Computed values

triclinic Pa2Ti2Sn4O13 (space group P1) / r2SCAN meta-GGA / K0 82 GPa
cubic Cu3WO6 (space group Pa-3) / r2SCAN+U / EFM − E_min (minimum over collinear and non-collinear orders) 15 meV per magnetic atom
rhombohedral LiC3O3N3H3Cl (space group R3m) / r2SCAN+rVV10 / m*_DOS (electrons) 7.7 m_e / conduction-band effective DOS at 300 K 5.4e+20 cm^-3 / energy of the next conduction band above the lowest one 0.10 eV / mh 6.2 m_e / mdh* 7.5 m_e / effective DOS Nv (T = 300 K) 5.2e+20 cm^-3
rhombohedral Ni3PdO6 (space group R3) / r2SCAN+U / mean Bader atomic volume of nickel 7.9 Å³ / mean Bader atomic volume of palladium 10.8 Å³ / mean Bader atomic volume of oxygen 10.4 Å³
Rb2CrF6 (space group Fm-3m) / r2SCAN+U / E above hull 8 meV/atom / volumetric mass density 3.66 g/cc
Fm-3m Pt(111) on R-3 BaSnF6(11-20) / r2SCAN+rVV10 (remark: this method failed a lab check: work of separation) / work of interfacial separation 0.441 J/m^2
monoclinic copper ferrite (CuFe2O4) (space group C2/m) / r2SCAN+U / theoretical minimum vertical gap between the valence and conduction bands 1.86 eV
rhombohedral La2TeF4 (space group R-3m) / r2SCAN + SOC / spin splitting of the valence band 0.00 meV / α (VB spin splitting) 0.00 eV Å / SOC-induced conduction-band spin splitting 0.00 meV / conduction-band spin-splitting coefficient α 0.00 eV Å
hexagonal barium aluminate (space group P6_3), native Ba interstitial / r2SCAN with HSE06 band edges (remark: further charges may be stable) / emission FWHM at 300 K for hole capture in charge state +1 0.64 eV
orthorhombic PtOF2 (space group Pca2_1), Pt vacancy / HSE06 hybrid DFT / (−/2−) double acceptor level above the valence band 1.65 eV / (−/2−) double acceptor level below the conduction band 0.76 eV
rhombohedral NaTmTe2 (space group R-3m) / r2SCAN+rVV10 (remark: 4f moments left out) / total magnetic moment per atom 0.00 μB per atom
tetragonal potassium hexachlororhenate (K2ReCl6) (space group P4/mnc) / r2SCAN+rVV10 / magnitude of the spin contribution to the rhenium magnetic moment in the presence of SOC 1.78 Bohr magnetons
rhombohedral HgPbO3 (space group R-3), (11-20) surface, d_slab = 11.6 Å / DFT-LDA (remark: doubtful: it includes the strain energy of another functional's geometry) / surface formation energy 0.90 J/m^2
orthorhombic barium trisulfide (BaS3) (space group P2_12_12) / r2SCAN + SOC (remark: The undoped crystal's own electrons and holes change the coefficient by 10 μV/K or more up to 10¹⁸ per cm³ at 900 K, and the second set's often at heavier doping and lower temperature too. Those values hang on the gap, and on giving electrons and holes the same relaxation time. r2SCAN usually makes a gap too narrow. HSE06 gives these bands a gap of 1.98 eV) / undoped electrical conductivity over relaxation time along the a axis at 900 K 0.0013 ×10¹⁸ per Ω m s / ratio of b-axis electrical conductivity to relaxation time at 900 K without doping 0.011 ×10¹⁸ per Ω m s / c-axis electrical conductivity per relaxation time σ/τ of the undoped material at 900 K 0.0040 ×10¹⁸ per Ω m s
rhombohedral Sr2Ca(BO3)2 (space group R-3m) / r2SCAN meta-GGA / magnitude of the Ca quadrupole coupling constant 3.64 MHz / frequency of the uppermost Ca NQR line 0.779 MHz / main component Vzz of the EFG tensor at B 2.77 ×10²¹ V/m² / quadrupole asymmetry parameter for boron 0.00 / magnitude of the B quadrupole coupling constant 2.72 MHz / frequency of the uppermost B NQR line 1.36 MHz
crystalline Ti3NbN4–amorphous alumina interface, interfacial oxygen 2 nm⁻² / r2SCAN with HSE06 band edges (remark: a learned potential made the glass; doubtful) / hole barrier height 3.681 eV
orthorhombic Ba6PdAu2 (space group Pnnm) / r2SCAN meta-GGA / 5p orbital population per Ba atom (occupied states) 6.0 / band center ε_5p − EF of occupied Ba states -14.54 eV / 4d orbital population per Pd atom (occupied states) 9.7 / band center ε_4d − EF of occupied Pd states -3.00 eV / 5d orbital population per Au atom (occupied states) 9.8 / band center ε_5d − EF of occupied Au states -4.85 eV
monoclinic AgZnGaTe3 (space group Cm) / HSE06 hybrid DFT / theoretical minimum vertical gap between the valence and conduction bands 0.98 eV
Mg3ZnS4 (space group P3m1), neutral Zn vacancy / r2SCAN meta-GGA / change in net magnetic moment per vacancy 0.00 Bohr magnetons
body-centered cubic niobium(110)/NaCl-type PaAs(100) interface / r2SCAN+rVV10 / work of interfacial separation 3.02 J/m^2 / minimum distance across the interface d_min 2.53 Å / Φ(film) − Φ(substrate) 1.41 eV
hexagonal Y2OsGa3 (space group P6_3/mmc), (10-10) surface / r2SCAN meta-GGA / electron work function 3.08 eV
BaAl2PtSi (space group I4mm) / DFT (PBEsol) / c33 141.9 GPa / c44 51.23 GPa / Drude ħω_p (rms average over x, y and z) 4.382 eV / free-carrier plasma energy in the ab plane 4.779 eV / ħω_p,c 3.452 eV / ρ × λ (directional average) 15.28 10⁻¹⁶ Ω m²
Zr3PtCu2Al3 (space group P-62m) / PBEsol + SOC / high-energy cut-off of the phonon spectrum 45 meV
FeNiPt (space group Amm2) / r2SCAN meta-GGA / logarithmic volume derivative of the magnetic moment 0.46 / incompressibility K 212 GPa